| Compound | Symmetry | Functional | Result |
|---|---|---|---|
| K2MgSnBr6 | P2_1/c | r²SCAN+rVV10 | size of the Mg NMR quadrupolar coupling CQ 0.946 MHz; highest pure quadrupole resonance frequency of magnesium 0.255 MHz; Vzz(Sn) 1.21 ×10²¹ V/m²; electric field gradient asymmetry η at the tin nucleus 0.64 |
| Ba3Pb2MgO6 | P-3m1 | r²SCAN | theoretical band-gap energy 2.40 eV |